Computed values

AgGe2In3La3 (P-62m); DFT-r2SCAN; electric field gradient Vzz at In -7.79 ×10²¹ V/m²; quadrupole asymmetry parameter for indium 0.44; In quadrupolar coupling constant CQ (absolute value) 145 MHz; frequency of the uppermost In NQR line 23.9 MHz; electric field gradient Vzz at Ge -13.4 ×10²¹ V/m²; quadrupole asymmetry parameter for germanium 0.00